Simulation summary

WTe2 (P-6m2); r²SCAN+rVV10; effective hole mass parallel to the ab plane: 0.51 mₑ; hole eff. mass (c direction): 4.3 mₑ
rhombohedral SrMg(SO4)2 (No. 148); DFT (r2SCAN); rms displacement of O along c at 298 K: 0.106 Å; O RMS displacement ⊥ c at 298 K: 0.096 Å
calcite-type InBO3 (R-3c), interstitial O, in the growth that favours it most; r²SCAN with HSE06 band edges; defect formation energy at mid-gap: 3.92 eV
CdP6N12H4 (Cmce); DFT (r2SCAN); H 1s orbital occupancy per atom: 0.4; occupied H 1s band center relative to the valence band maximum: -7.35 eV
orthorhombic K2BaHgBi2 (No. 26); hybrid DFT (HSE06); calculated bandgap: 0.00 eV
C15H11NO2S (P-1); r²SCAN+rVV10; N 2p orbital occupancy per atom: 3.6; occupied N 2p band center relative to the valence band maximum: -5.59 eV; S 3p orbital occupancy per atom: 3.8; occupied S 3p band center relative to the valence band maximum: -2.28 eV
monoclinic PtSnSe4 (No. 12), at T = 300 K; r²SCAN+rVV10; median group velocity v_g of the heat carriers in the most thermally resistive direction: 1.1 km s⁻¹; median relaxation time τ of the heat carriers in the most thermally resistive direction: 85 ps
tetragonal Ti5Ni4Ir (No. 123); DFT (r2SCAN); R(450 nm): 50 %; R(550 nm): 42 %; R(633 nm): 39 %; R(650 nm): 41 %
tetragonal Ag2HgGeTe4 (No. 121); DFT-PBEsol; lowest zone-centre optic mode frequency (negative when imaginary): 23.16 cm⁻¹
GeSiC (P3m1), -1% uniaxial strain along [0001]; DFT (r2SCAN); lattice parameter along the a axis: 3.356 Å; cell parameter along the c axis: 8.586 Å; density ρ: 4.471 g/cm3; mean nearest-neighbour distance: 1.962 Å; shortest bond length from Ge to its first coordination sphere: 1.968 Å; longest Ge bond length in the first coordination shell: 2.043 Å
LiBaC12 (P6/mmm), spin-orbit: if heavy; r²SCAN with the coupling to phonons; γ (r2SCAN, with SOC correction if any): 9.10 mJ/(mol K²)
monoclinic Zr2Sn3S7Se3 (No. 8), two-dimensional (2D) nanosheet, layer number N = 1; MACE-MPA-0+D3(BJ) (machine-learned potential); cleavage energy: 0.40 J m-2
GaSiCN (P3m1), temperature: 300; DFT (r2SCAN); r2SCAN-BTE phonon thermal conductivity at 300 K, maximised over all directions: 212.83 W/m-K; lattice contribution to the thermal conductivity at 300 K (directional average, single isotope per element, r2SCAN + BTE): 216.59 W/m-K; four-phonon contribution to the total scattering rate of heat-carrying phonons at 300 K (BTE, r2SCAN): 2.0 %; thermal-conductivity-weighted median phonon mean free path at 300 K from r2SCAN BTE calculations: 830.5 nm; r2SCAN-BTE κ_l ∥ a at 300 K: 212.83 W/m-K; b-axis κ_l at T = 300 K obtained by solving the BTE with the r²SCAN functional: 212.83 W/m-K
Zr3Ti3C2N4 (Pmm2), -2.4% uniaxial strain along [010]; OFR2; density of electronic states g(E) within roughly 0.4 eV on either side of the Fermi level: 0.330 states/eV per atom
Pd3Ga (P4/mbm); DFT (r2SCAN); R(450 nm): 53 %; R(550 nm): 56 %; R(633 nm): 59 %; R(650 nm): 59 %
YRuF6 (R-3); DFT (r2SCAN); first-order pressure coefficient of the electronic gap: 13.7 meV/GPa; calculated slope of E_g versus the natural logarithm of volume: -0.11 eV; calculated change in the smallest direct energy gap per unit volumetric strain: 0.13 eV; logarithmic volume derivative of the magnetic moment: 0.02; bulk modulus of elasticity: 8.1 GPa